First-principles data

Q: What does hybrid DFT (HSE06) give for germanium incorporated on the arsenic sublattice in Ba(AsF$_6$)$_2$ (barium hexafluoroarsenate) (P1, #1) (site at 0.9 0.67 0.74, multiplicity 1, Wyckoff letter a) (remark: further charges may be stable)?
A: The donor level (+/0) above E$_v$ is 0.42 eV, the donor level (+/0) below E$_c$ is 7.64 eV, the acceptor level (0/-) above E$_v$ is 2.48 eV and the acceptor level (0/-) below E$_c$ is 5.57 eV.

Q: What does r2SCAN with HSE06 band edges give for chromium incorporated on the aluminum sublattice in YAG (YAG) (Ia$\bar{3}$d, #230) (site at 0 0 0, multiplicity 16, Wyckoff letter a)?
A: The acceptor level (0/-) above E$_v$ is 6.09 eV and the acceptor level (0/-) below E$_c$ is 0.16 eV.

Q: What does DD-RSH-CAM give for Ta on Cu's site in Cu3TaTe4 (P-43m)?
A: The donor level (+/0) above E$_v$ is 0.74 eV, the donor level (+/0) below E$_c$ is 1.12 eV, the acceptor level (0/-) above E$_v$ is 1.57 eV and the acceptor level (0/-) below E$_c$ is 0.29 eV.

Task: estimate the r2SCAN with HSE06 band edges result for yttrium incorporated on the barium sublattice in BaZnF$_4$ (barium zinc fluoride) (Cmc2$_1$, #36).
Answer: transition level (+/-) above E$_v$ 5.59 eV and transition level (+/-) below E$_c$ 1.55 eV

Task: estimate the r2SCAN with HSE06 band edges result for aluminum incorporated on the zinc sublattice in spinel zinc indate (Fd$\bar{3}$m, #227) (remark: further charges may be stable).
Answer: donor level (+/0) above E$_v$ 2.92 eV and donor level (+/0) below E$_c$ 0.03 eV

Task: estimate the hybrid DFT (HSE06) result for niobium incorporated on the hafnium sublattice in F$_{13}$Hf$_2$Na$_5$ (C2/m, #12).
Answer: donor level (+/0) above E$_v$ 5.01 eV, donor level (+/0) below E$_c$ 4.01 eV, acceptor level (0/-) above E$_v$ 6.86 eV and acceptor level (0/-) below E$_c$ 2.16 eV

Task: estimate the hybrid DFT (HSE06) result for manganese incorporated on the gallium sublattice in GaLu$_5$S$_9$ (P$\bar{1}$, #2).
Answer: donor level (+/0) above E$_v$ 0.09 eV, donor level (+/0) below E$_c$ 2.67 eV, acceptor level (0/-) above E$_v$ 0.81 eV and acceptor level (0/-) below E$_c$ 1.95 eV

Q: What does hybrid DFT (HSE06) give for the hafnium–silicon complex (Hf$_{La}$–Si$_{La}$) in hexagonal lanthanum oxide (P$\bar{3}$m1, #164) (remark: the host may rearrange around Hf_La–Si_La(0))?
A: The transition level (2+/0) above E$_v$ is 4.47 eV and the transition level (2+/0) below E$_c$ is 0.83 eV.

Task: estimate the hybrid DFT (HSE06) result for the oxygen self-interstitial in scheelite-type lutetium orthovanadate (I4$_1$/a, #88).
Answer: double donor level (2+/+) above E$_v$ 0.76 eV, double donor level (2+/+) below E$_c$ 3.41 eV, donor level (+/0) above E$_v$ 1.14 eV, donor level (+/0) below E$_c$ 3.04 eV, transition level (0/2-) above E$_v$ 2.98 eV and transition level (0/2-) below E$_c$ 1.20 eV

Task: estimate the DD-RSH-CAM result for F on Se's site in BiSe2 (C2/m) (site 4i at 0.31 0 0.38).
Answer: donor level (+/0) above E$_v$ 0.68 eV and donor level (+/0) below E$_c$ 0.00 eV

Q: What does DFT (r2SCAN) give for the magnesium–vacancy complex (Mg$_{Ga}$–v$_{P}$) in GaP (gallium phosphide)?
A: The transition level (2+/0) above E$_v$ is 0.01 eV, the acceptor level (0/-) above E$_v$ is 1.11 eV, the double acceptor level (-/2-) above E$_v$ is 1.35 eV and the triple acceptor level (2-/3-) above E$_v$ is 1.84 eV.

Q: What does hybrid DFT (HSE06) give for Zn on Sc's site in Sc2S3 (Fddd) (site 16g at 0.12 0.12 0.04)?
A: The transition level (+/-) above E$_v$ is 0.48 eV and the transition level (+/-) below E$_c$ is 1.51 eV.

Q: What does hybrid DFT (HSE06) give for a missing selenium atom in Ag$_2$Al$_2$Se$_3$Te (C2, #5) (4c lattice site at (0.25, 0.27, 0.71) in reduced coordinates)?
A: The transition level (2+/0) above E$_v$ is 0.65 eV, the transition level (2+/0) below E$_c$ is 1.55 eV, the acceptor level (0/-) above E$_v$ is 1.82 eV and the acceptor level (0/-) below E$_c$ is 0.37 eV.

Q: What does r2SCAN with HSE06 band edges give for a hydrogen interstitial defect in MoO$_7$TeZn$_2$ (P2$_1$, #4)?
A: The donor level (+/0) above E$_v$ is 3.47 eV and the donor level (+/0) below E$_c$ is 1.33 eV.

Task: estimate the r2SCAN with HSE06 band edges result for silicon on the zirconium site in K$_2$O$_9$Si$_3$Zr (P6$_3$/m, #176).
Answer: donor level (+/0) above E$_v$ 1.41 eV and donor level (+/0) below E$_c$ 5.27 eV

Task: estimate the r2SCAN with HSE06 band edges result for nitrogen incorporated on the oxygen sublattice in Hf$_7$O$_{16}$Zr (P$\bar{1}$, #2) (site multiplicity 2, Wyckoff letter i, coordinates 0.39, 0.85, 0.98) (remark: further charges may be stable).
Answer: acceptor level (0/-) above E$_v$ 1.47 eV and acceptor level (0/-) below E$_c$ 4.12 eV